DFT results

SrCo2S2 [I4/mmm], no spin by r²SCAN → crystallographic density D$_x$ 5.63 g/cm3, cohesive energy (E$_{coh}$) 4.20 eV per atom, N(E$_F$) 2.18 per eV per atom
NaBe$_{13}$ [Fm$\bar{3}$c] by r2SCAN+rVV10 → crystallographic density D$_x$ 1.75 g/cm3, formation energy ΔE$_{cp}$ relative to the most competing phases 39 meV/atom, cohesive energy (E$_{coh}$) 3.65 eV per atom, N(E$_F$) 0.09 per eV per atom
Ni$_2$Ga$_2$Sn [P3m1] by PBE → crystallographic density D$_x$ 7.97 g/cm3, cohesive energy (E$_{coh}$) 3.88 eV per atom, N(E$_F$) 0.27 per eV per atom
SrLaTiO4 [Cmcm] by r²SCAN → crystallographic density D$_x$ 5.82 g/cm3, cohesive energy (E$_{coh}$) 6.48 eV per atom, N(E$_F$) 0.265 per eV per atom
ordered BiBr$_{0.5}$Cl$_{3.5}$ [Imm2] by r2SCAN+rVV10 → crystallographic density D$_x$ 4.47 g/cm3, cohesive energy (E$_{coh}$) 2.51 eV per atom
Li2CaCu2As2 [R-3m] by r²SCAN → crystallographic density D$_x$ 4.68 g/cm3, formation energy ΔE$_{cp}$ relative to the most competing phases -10 meV/atom, cohesive energy (E$_{coh}$) 3.44 eV per atom, N(E$_F$) 0.12 per eV per atom
LaNi$_4$Zn [F$\bar{4}$3m] by r²SCAN → crystallographic density D$_x$ 8.50 g/cm3, cohesive energy (E$_{coh}$) 4.24 eV per atom, N(E$_F$) 0.46 per eV per atom
PrMgPb$_6$ [Fm$\bar{3}$m] by r²SCAN → crystallographic density D$_x$ 9.94 g/cm3, N(E$_F$) 0.75 per eV per atom